| Crystal | Symmetry | Functional | Result |
|---|---|---|---|
| BaS | P63/mmc | PBEsol | volume of the unit cell (Z = 2) 125.3 Å³; volume per atom 31.32 Å³ |
| LiIrSe2 | P-3m1 | r²SCAN+rVV10 | cell volume V (4 atoms) 71.28 Å³ |
| SrZnGa | P-6m2 | r2SCAN | unit cell volume 74.43 Å³; number of atoms in the cell 3 |
| La4MgO4Te3 | R-3m | r2SCAN | unit cell volume (hexagonal axes, 36 atoms) 836.6 Å³; volume per atom 23.24 Å³ |
| Al2AsSb | P-4m2 | r2SCAN | unit-cell volume 104.2 Å³; number of formula units Z 1 |
| Ba3Ti2SnO9 | Cmmm | rigid-ion Morse (force field) | volume of the unit cell (30 atoms) 396.6 Å³; volume per atom 13.22 Å³ |
| Co3Pt5 | Cmmm | r2SCAN | unit cell volume (16 atoms) 224.2 Å³ |
| CeSi | Pnma | CHGNet 0.3.0 (machine-learned potential) | unit cell volume (Z = 4) 183.5 Å³ |
| FeCo6Ni2 | Immm | PBEsol | volume of the unit cell 188.9 Å³; number of formula units Z 2 |
| AgPd(IO3)3 | P-1 | optB86b-vdW | cell volume V (28 atoms) 427.6 Å³ |
| Ge2ZrSnO6 | Amm2 | SevenNet-l3i5 (machine-learned potential) | cell volume V 287.2 Å³; number of formula units Z 2; volume per atom 14.36 Å³ |
| ordered Sn0.75Ge0.25 | C2 | r2SCAN | unit-cell volume 528.0 Å³; number of atoms in the cell 16 |